Simulation summary

DFT-r2SCAN predicts that GdLu$_{7}$O$_{12}$ (I2$_{1}$2$_{1}$2$_{1}$) (temp. 600 K) has a frequency at which the normalised accumulated lattice thermal conductivity reaches 50% of 47 cm⁻¹ and a frequency at which the normalised accumulated lattice thermal conductivity reaches 90% of 116 cm⁻¹.
DFT-r2SCAN predicts that hexagonal GeMn$_{3}$ (temp. 300 K) has a frequency at which the normalised accumulated lattice thermal conductivity reaches 50% of 132 cm⁻¹ and a frequency at which the normalised accumulated lattice thermal conductivity reaches 90% of 199 cm⁻¹.
DFT-r2SCAN gives O$_{2}$Sc$_{2}$Se (P6$_{3}$/mmc) (temp. 600 K) a frequency at which the normalised accumulated lattice thermal conductivity reaches 50% of 111 cm⁻¹ and a frequency at which the normalised accumulated lattice thermal conductivity reaches 90% of 241 cm⁻¹.
DFT-r2SCAN gives HfS$_{2}$ (P2$_{1}$/m) (temp. 300 K) a frequency at which the normalised accumulated lattice thermal conductivity reaches 50% of 58 cm⁻¹ and a frequency at which the normalised accumulated lattice thermal conductivity reaches 90% of 112 cm⁻¹.
r2SCAN+U gives HfMnO$_{6}$Sr$_{2}$ (I4/m) (temp. 300 K) a frequency at which the normalised accumulated lattice thermal conductivity reaches 50% of 143 cm⁻¹ and a frequency at which the normalised accumulated lattice thermal conductivity reaches 90% of 387 cm⁻¹.
r2SCAN+U gives beta-CoO$_{4}$S (temp. 300 K) a frequency at which the normalised accumulated lattice thermal conductivity reaches 50% of 70 cm⁻¹ and a frequency at which the normalised accumulated lattice thermal conductivity reaches 90% of 206 cm⁻¹.
r2SCAN+rVV10 predicts that AlCdSbSe (R3m) (temp. 600 K) has a frequency at which the normalised accumulated lattice thermal conductivity reaches 50% of 38 cm⁻¹ and a frequency at which the normalised accumulated lattice thermal conductivity reaches 90% of 83 cm⁻¹.
DFT-r2SCAN gives stannite Cu$_{2}$MnS$_{4}$Sn (temp. 300 K) a frequency at which the normalised accumulated lattice thermal conductivity reaches 50% of 38 cm⁻¹ and a frequency at which the normalised accumulated lattice thermal conductivity reaches 90% of 69 cm⁻¹.